DFT results

When Zr$_3$TiN$_4$ (R$\bar{3}$m) is calculated with r2SCAN, the formation enthalpy is -1.90 eV per atom.
We ran r2SCAN on L12 MnPd$_3$ and found that its formation enthalpy is -0.36 eV per atom.
When ZnHfN$_2$ (P3m1) is calculated with HSE06, the formation enthalpy is -1.06 eV per atom.
We ran r2SCAN on Ti$_2$S$_3$ (C2/c) and found that its formation enthalpy is -1.59 eV per atom.
We ran r2SCAN+rVV10 on LaCuOSe (P4/nmm) and found that its formation enthalpy is -2.25 eV per atom.
When Sc$_3$Se$_2$S$_2$ (C2/m) is calculated with N12, the formation enthalpy is -1.71 eV per atom.
We ran HSE06 on Pt$_3$HfO$_8$ (P2/m) and found that its formation enthalpy is -1.23 eV per atom.
We ran r2SCAN on NaY$_2$S$_3$ (Immm) and found that its formation enthalpy is -2.18 eV per atom.
We ran PET-OMat (a learned potential that was trained on PBE), at its own relaxed structure and not DFT's on LBO (LiB$_3$O$_5$) and found that its formation enthalpy is -2.42 eV per atom. When LiB3O5 (Pna21) is measured, the formation enthalpy is -1113.7 kcal/mol for Li2B6O10 (polycrystal, 298 K, solution calorimetry).
When Ti2Pt2In (P4/mbm) is calculated with r2SCAN+SOC, the formation enthalpy is -0.85 eV per atom.
When Al$_3$B$_2$Sb$_5$ (I$\bar{4}$m2) is calculated with HSE06 (remark: doubtful: it includes the strain energy of another functional's geometry), the formation enthalpy is 0.11 eV per atom.
When Pb$_2$O$_3$ (P2$_1$/c) is calculated with r2SCAN, the formation enthalpy is -1.10 eV per atom. As measured, it has a formation enthalpy of -491.7 kJ/mol (298 K).
When Au$_3$IrOF$_4$ (P$\bar{1}$) is calculated with r2SCAN, the formation enthalpy is -0.91 eV per atom.
We ran HSE06 on InVO$_2$ (R$\bar{3}$m) and found that its formation enthalpy is -2.00 eV per atom.
When La2MnPt6B (R-3m) is calculated with r2SCAN, the formation enthalpy is -0.92 eV per atom.
When Nb$_6$MnRu$_5$ (Immm) is calculated with r2SCAN, the formation enthalpy is -0.20 eV per atom.
When BaZnCoF6 (C2/c) is calculated with r2SCAN+U, the formation enthalpy is -3.05 eV per atom.
We ran r2SCAN on Mo3Fe3C (Fd-3m) and found that its formation enthalpy is 0.00 eV per atom.
We ran RPA@r2SCAN on CoPdGeSi$_3$ (R3m) and found that its formation enthalpy is -0.19 eV per atom.
When Hf$_2$Ta$_3$NbN$_6$ (P$\bar{6}$m2) is calculated with r2SCAN, the formation enthalpy is -1.43 eV per atom.
When TaPt (P4/nmm) is calculated with rMS-RPBEl, the formation enthalpy is -0.64 eV per atom.
When HfAlSe (P4/nmm) is calculated with r2SCAN, the formation enthalpy is -0.85 eV per atom.
We ran r2SCAN on Sr2Sc2O5 (Ima2) and found that its formation enthalpy is -3.47 eV per atom.
When PbZrN$_2$ (R$\bar{3}$m) is calculated with LDA, the formation enthalpy is -1.12 eV per atom.